compound & symmetry & theory & volume [A^3/atom] \\
\hline
NaAgSnI$_4$ & Imma, No. 74 & r²SCAN+rVV10 & 37 \\